First-principles data

According to r²SCAN, MoPt2Cd (space group P4/mmm) (on the lattice of CrPt2Cd) has a DOS within ~0.4 eV of E$_{F}$ of 0.559 states/eV per atom.
At the PET-OMAD-S (machine-learned potential) level, Au2Ag4Sn3 (space group P-1) shows a formation energy per atom of -0.1 eV per atom.